DFT results

| Formula | Method | Spin moment at the Mn site [Bohr magnetons] | experiment |
|---|---|---|---|
| CaMn₂O₄ marokite | r2SCANh | 3.25 | ordered moment 3.6 μB (orthorhombic, for Mn, 4.2 K) |